{"formula": "ZrTiPt2Si2", "sg": "P-4m2", "xc": "PET-OMat-S (machine-learned potential)", "conventional cell volume [Å³]": 108.7, "number of formula units Z": 1}
{"formula": "tetragonal AsNb", "sg": "I41md", "xc": "PBE", "conventional cell volume [Å³]": 143.5, "number of formula units Z": 4}
{"formula": "Ag2HgGeTe3Se", "sg": "Cm", "xc": "HSE06", "conventional cell volume [Å³]": 493.9, "number of formula units Z": 2}
{"formula": "tetragonal BaFPZn", "sg": "P4/nmm", "xc": "HSE06", "conventional cell volume (Z = 2) [Å³]": 164.2}
{"formula": "rhombohedral FeGaLa2O6", "sg": "R-3", "xc": "PBEsol", "remark": "not the ground state", "conventional cell volume (hexagonal axes) [Å³]": 355.2, "number of formula units Z": 3}
{"formula": "hexagonal BrCl2Rb", "sg": "P6222", "xc": "r2SCAN", "conventional cell volume (Z = 3) [Å³]": 419.3}
{"formula": "trigonal PtS2", "sg": "P-3m1", "xc": "HSE06", "conventional cell volume (3 atoms) [Å³]": 70.50}
{"formula": "trigonal F3LiNa2", "sg": "P-3m1", "xc": "PBE", "conventional cell volume (Z = 1) [Å³]": 69.07}
{"formula": "monoclinic HgPb2S4Sn", "sg": "P2/m", "xc": "PBEsol", "conventional cell volume (Z = 1) [Å³]": 190.0}
{"formula": "tetragonal Cu8V", "sg": "I4/mmm", "xc": "MACE-MPA-0 (machine-learned potential)", "remark": "not the ground state", "conventional cell volume (Z = 2) [Å³]": 222.5}
{"formula": "NbOBr3", "sg": "C2/m", "xc": "rVV10", "conventional cell volume (Z = 4) [Å³]": 496.9}
{"formula": "tetragonal Ba3OSi", "sg": "I4/mcm", "xc": "MACE-MPA-0 (machine-learned potential)", "conventional cell volume [Å³]": 626.1, "number of atoms in the cell": 20}